Calculated properties

1. AlNbO3 (P-6m2): QSGW Eg^dir (QSGW) 2.91 eV